Calculated properties

Formula & Space group & Theory & Result \\
\hline
Ag$_2$TlIBr$_2$ & P2$_1$/m, no. 11 & r²SCAN+rVV10 & energy above hull (E$_{hull}$) 27 meV atom⁻¹; cohesion energy 2.72 eV per atom; ρ 6.45 g cm⁻³; E$_{form}$ (SOC) -0.498 eV per atom \\
SnCdRb$_2$Cl$_6$ & R$\bar{3}$, no. 148 & r²SCAN+rVV10 & energy above hull (E$_{hull}$) 33 meV atom⁻¹; cohesion energy 3.16 eV per atom; ρ 3.44 g cm⁻³; E$_{form}$ (SOC) -1.723 eV per atom \\
Au$_2$B$_2$Se$_3$S & C2, no. 5 & r2SCAN & energy above hull (E$_{hull}$) 235 meV atom⁻¹; cohesion energy 3.73 eV per atom; ρ 7.84 g cm⁻³; E$_{form}$ (SOC) 0.001 eV per atom \\
C$_8$H$_2$Cu$_2$N$_{12}$O & C2/c, no. 15 & r²SCAN+rVV10 & energy above hull (E$_{hull}$) 391 meV atom⁻¹; cohesion energy 5.17 eV per atom; ρ 2.16 g cm⁻³ \\